Calculations on cubic AgAuZnGa [F4̄3m] with r2SCAN meta-GGA yield a plasma frequency of 7.73 eV, a rms Fermi velocity of 14.0 ×10⁵ m/s and a resistivity times mean free path of 11.6 ×10⁻¹⁶ Ω m².
Calculations on orthorhombic BaSrMgAsP [Cmc2₁] with r2SCAN+rVV10 yield a bulk over shear modulus of 1.56, a longitudinal sound speed of 4.44 km/s, a transverse sound speed of 2.61 km/s, a mean sound speed of 2.89 km/s, a Debye temperature of 280 K and a minimum lattice thermal conductivity of 0.57 W/(m K).
With r2SCAN+rVV10, we obtain for amorphous As30Ge12S32Te26 (remark: a learned potential made the glass) a harmonic heat capacity (100 K) of 0.216 J/(g K), a harmonic heat capacity (150 K) of 0.262 J/(g K), a harmonic heat capacity (200 K) of 0.288 J/(g K), a harmonic heat capacity (250 K) of 0.302 J/(g K), a harmonic heat capacity (300 K) of 0.311 J/(g K) and a harmonic heat capacity (400 K) of 0.320 J/(g K).
With r2SCAN meta-GGA, we obtain for tetragonal Ba₂Pt₅Si [I4mm] a resistivity times mean free path along worst axis of 59.2 ×10⁻¹⁶ Ω m².
With r2SCAN with HSE06 band edges, we obtain for Au on the Y site in cubic Y₃Au₃Sb₄ [I4̄3d] (growth conditions giving the lowest defect formation energy) (remark: further charges may be stable) a formation energy with Fermi level in mid gap of 1.22 eV.
With HSE06 hybrid DFT, we obtain for monoclinic In₂BNP₂ [Cm] a volume of 16.9 Å³ per atom.
Calculations on trigonal BiRu₂O₆ [P3̄1m] with HSE06 hybrid DFT yield a calculated least direct gap of 0.69 eV.
With HSE06 hybrid DFT, we obtain for the complex formed by P on a lattice site and a C interstitial in diamond (C) (remark: P_C–C_i(+1) is lower with its parts further apart; the host may rearrange around P_C–C_i(-1)) a transition level above valence band (+1/-1) of 2.13 eV and a transition level below conduction band (+1/-1) of 3.17 eV.
Calculations on HgAuUTe3 [Cmcm] with r2SCAN+rVV10 yield a band centre from the Fermi level (filled shells, U 5f) of -0.68 eV, an electrons per atom (filled shells, Te 5s) of 1.8, a band centre from the Fermi level (filled shells, Te 5s) of -11.11 eV, an electrons per atom (filled shells, Te 5p) of 4.3 and a band centre from the Fermi level (filled shells, Te 5p) of -2.60 eV.
Calculations on ZnSO4·H2O [C2/c] with r2SCAN meta-GGA yield an energy above hull of 0.0 meV/atom, a cohesive energy of 4.02 eV/atom and a density of 3.36 g/cm³. When ZnSO4·H2O (C2/c) is measured, the density is 3.321 g/cm³ (gunningite, calculated from X-ray cell).
With r2SCAN with HSE06 band edges, we obtain for Al on the Si site in tetragonal Hf₃SiO₈ [I4̄2m] (growth conditions giving the lowest defect formation energy) a formation energy with Fermi level in mid gap of -0.88 eV.
With r2SCAN meta-GGA, we obtain for Al on the Pt site in A15 Nb₃Pt (1 in every 8 substituted) a substitution energy of 0.27 eV.
With r2SCAN+rVV10, we obtain for vacancy-ordered double perovskite Cs₂NbCl₆ an electron density of states mass of 5.1 m_e, an effective density of conduction states at 300 K of 2.9e+20 per cm³, a distance to the next conduction band of its spin of 0.00 eV, a distance to the conduction bottom of the other spin of 0.44 eV, a hole mass of 11 m_e and a hole density of states mass of 11 m_e.
With r2SCAN with HSE06 band edges, we obtain for an O interstitial in triclinic HfTiO₄ [P1̄] a transition level above valence band (+2/+1) of 0.61 eV, a transition level below conduction band (+2/+1) of 4.31 eV, a transition level above valence band (+1/0) of 1.26 eV, a transition level below conduction band (+1/0) of 3.66 eV, a transition level above valence band (0/-2) of 2.17 eV and a transition level below conduction band (0/-2) of 2.75 eV.
Calculations on hexagonal Mn₃Ge [P6₃/mmc] (+2.4% [11̄00] uniaxial strain) with EV93 yield a calculated band gap of 0.00 eV. In experiments on unstrained Mn3Ge (phase not stated), the band gap is 0 eV (a metal, no gap).
With evGW0@r2SCAN, we obtain for monoclinic Al₂SeSBrCl [Pm] (superlattice period 1 + 1) a median energy of the optical transitions of 9.710 eV.